When RhInO₃ (space group No. 62) is calculated with r²SCAN, the magnetic moment is 0.00 μB per formula unit. We ran HSE06 on GdKO₂ (space group No. 166) (remark: other calculations of this phase find no net moment) and found that its magnetic moment is 7.0 μB per formula unit. When K2Ba2ZrSb2Te2 (space group P21/c) is calculated with r²SCAN, the magnetic moment is 0.00 μB per formula unit. When Cr₃ZrN₄ (space group No. 65) is calculated with PBE (remark: another spin order may be lower), the magnetic moment is 8.20 μB per formula unit. When Co₂₁Mo₂B₆ (space group No. 225) is calculated with r²SCAN, the magnetic moment is 24.95 μB per formula unit. When BeMgTe₂ (space group No. 156) is calculated with r²SCAN+rVV10, the magnetic moment is 0.00 μB per formula unit. When vulcanite (CuTe) (space group No. 59) is calculated with PBEsol, the magnetic moment is 0.00 μB per formula unit. We ran HSEsol on Ag2Se (space group P212121) and found that its magnetic moment is 0.00 μB per formula unit. When Rh₃Ca₂SrO₈ (space group No. 160) is calculated with r²SCAN, the magnetic moment is 0.00 μB per formula unit. We ran r²SCAN on VCu₂O₅ (space group No. 15) and found that its magnetic moment is 0.00 μB per formula unit. When HgMgGeSiAsP₃ (space group No. 1) is calculated with r²SCAN+rVV10, the magnetic moment is 0.00 μB per formula unit. When Re₆BC₂ (space group No. 194) is calculated with r²SCAN, the magnetic moment is 0.00 μB per formula unit. When Ca2CrNbO6 (space group P21/c) is calculated with r²SCAN+U, the magnetic moment is 0.00 μB per formula unit. We ran r²SCAN on Fe₂CaAsN (space group No. 63) and found that its magnetic moment is 0.00 μB per formula unit. We ran r²SCAN+rVV10 on Zn₂TeS (space group No. 160) and found that its magnetic moment is 0.00 μB per formula unit. We ran HSE06+D3 on Mg₃SbP (space group No. 32) and found that its magnetic moment is 0.00 μB per formula unit. When AgBC₄N₄ (space group No. 215) is calculated with r²SCAN, the magnetic moment is 0.00 μB per formula unit. When In₄Ti₇ (space group No. 166) is calculated with PBEsol (remark: doubtful), the magnetic moment is 0.38 μB per formula unit. We ran r²SCAN on Mn₂BaGeAs (space group No. 107) and found that its magnetic moment is 0.00 μB per formula unit. We ran rSCAN on PtCo₃Fe₄B₄ (space group No. 38) (remark: another spin order may be lower) and found that its magnetic moment is 13.72 μB per formula unit. We ran r²SCAN on LiCuF5 (space group C2/c) and found that its magnetic moment is 0.00 μB per formula unit. We ran PBE on ScFeC (space group P-62m) and found that its magnetic moment is 0.00 μB per formula unit. We ran PBE on MnCo2Pd5 (space group Pm) (remark: another spin order may be lower) and found that its magnetic moment is 9.03 μB per formula unit. When Cu2ZnGeTe4 (space group I-4) is calculated with HSEsol, the magnetic moment is 0.00 μB per formula unit.